First-principles data

NaCoH4 (Cmcm) was studied in DFT-r2SCAN, where its unit cell volume (24 atoms) equals 190.1 Å³.
Within DFT-PBEsol, Cs$_2$CuMnCl$_6$ (I4/mmm) is found to have a cell volume V (Z = 2) of 506.1 Å³ and a volume per atom of 25.31 Å³.
Within r2SCAN+D3(BJ), SnPt$_2$Se$_6$ (P$\bar{3}$m1) is found to have a unit-cell volume of 205.0 Å³ and a number of formula units Z of 1.
Within DFT-r2SCAN, fully lithiated graphite (LiC$_6$) is found to have a volume of the conventional unit cell of 59.01 Å³, a number of formula units Z of 1 and a volume per atom of 8.430 Å³.
SrAuO$_2$ (R$\bar{3}$m) was studied in HSE03 (remark: doubtful: the cell isn't fully relaxed), where its volume of the conventional unit cell (hexagonal axes, 12 atoms) equals 240.6 Å³.
Within PET-OMat-S (machine-learned potential), AlV$_3$C$_2$N$_2$ (P$\bar{6}$m2) is found to have a volume of the conventional unit cell (8 atoms) of 72.17 Å³ and a volume per atom of 9.021 Å³.
Within DFT-PBEsol, CdPd$_5$Zn$_2$ (I4/mmm) is found to have a unit cell volume of 236.1 Å³ and a number of atoms in the cell of 16.
MgHg3S4 (P-43m) was studied in DFT-HSE06, where its volume of the unit cell equals 200.7 Å³ and its number of formula units Z equals 1.
CuZn$_2$AlS$_4$ (Pc) was studied in DFT-r2SCAN, where its volume of the conventional unit cell (16 atoms) equals 303.7 Å³.
zinc(II) chloride (R3) was studied in r2SCAN+rVV10, where its cell volume (hexagonal axes) equals 745.2 Å³, its number of formula units Z equals 9 and its volume per atom equals 27.60 Å³.
C$_{10}$H$_6$F$_6$N$_2$O$_2$ (P$\bar{1}$) was studied in SevenNet-0+D3(BJ) (machine-learned potential), where its conventional cell volume equals 263.1 Å³ and its number of formula units Z equals 1.
rhombohedral BaTiO3 (R3m) was studied in DFT-HSE06, where its unit-cell volume (hexagonal axes) equals 194.1 Å³ and its number of atoms in the cell equals 15.